Calculated properties

DFT (r2SCAN) predicts that Sr3Ga2Al4 in C2/m, monoclinic has a real part of the dielectric constant at a wavelength of 633 nm of 4.5 and an imaginary part of the relative permittivity at 633 nm of 26.
DFT (r2SCAN) gives Ni10GeB3 in Fm-3m, cubic a real part of the dielectric constant at a wavelength of 633 nm of -2.0 and an imaginary part of the relative permittivity at 633 nm of 22.
DFT (r2SCAN) gives Sr2Ag3AuSn4 in P-4m2, tetragonal a real part of the dielectric constant at a wavelength of 633 nm of -4.9 and an imaginary part of the relative permittivity at 633 nm of 8.2.
DFT (r2SCAN) gives Na2MgCrH6 in P4/mmm, tetragonal a real part of the dielectric constant at a wavelength of 633 nm of 1.7 and an imaginary part of the relative permittivity at 633 nm of 0.49.
DFT (r2SCAN) gives Fe2Co3Al in Cmmm a real part of the dielectric constant at a wavelength of 633 nm of 1.2 and an imaginary part of the relative permittivity at 633 nm of 23.
DFT (r2SCAN) gives TiCu4Zn in Pmmm a real part of the dielectric constant at a wavelength of 633 nm of -9.3 and an imaginary part of the relative permittivity at 633 nm of 17.
DFT (r2SCAN) predicts that Zr4Ru2In5 in P2/m, monoclinic has a real part of the dielectric constant at a wavelength of 633 nm of 0.40 and an imaginary part of the relative permittivity at 633 nm of 23.
DFT (r2SCAN) predicts that BaPdAl4 in Pmma has a real part of the dielectric constant at a wavelength of 633 nm of 1.2 and an imaginary part of the relative permittivity at 633 nm of 21.
DFT (r2SCAN) gives NiPtCuGa in F-43m, cubic a real part of the dielectric constant at a wavelength of 633 nm of -1.7 and an imaginary part of the relative permittivity at 633 nm of 15.
DFT (r2SCAN) gives La2YSi2 in P4/mbm, tetragonal a real part of the dielectric constant at a wavelength of 633 nm of 3.2 and an imaginary part of the relative permittivity at 633 nm of 18.
DFT (r2SCAN) predicts that Sc5Si6 in Cmmm, orthorhombic has a real part of the dielectric constant at a wavelength of 633 nm of 3.2 and an imaginary part of the relative permittivity at 633 nm of 21.
DFT (r2SCAN) predicts that Mg3Ru2PtSn3 in P-62m, hexagonal has a real part of the dielectric constant at a wavelength of 633 nm of 1.7 and an imaginary part of the relative permittivity at 633 nm of 14.
DFT (r2SCAN) gives Sr2ZnSi3 in Fmmm, orthorhombic a real part of the dielectric constant at a wavelength of 633 nm of 5.9 and an imaginary part of the relative permittivity at 633 nm of 4.9.
DFT (r2SCAN) gives CeCr2Si2C in P4/mmm, tetragonal a real part of the dielectric constant at a wavelength of 633 nm of 4.1 and an imaginary part of the relative permittivity at 633 nm of 17.
r2SCAN+rVV10 gives La6GeSb2S3 in C2/m, monoclinic a real part of the dielectric constant at a wavelength of 633 nm of 6.6 and an imaginary part of the relative permittivity at 633 nm of 6.2.
DFT (r2SCAN) predicts that Ba3Pd4P4 in C2/m, monoclinic has a real part of the dielectric constant at a wavelength of 633 nm of 1.9 and an imaginary part of the relative permittivity at 633 nm of 7.3.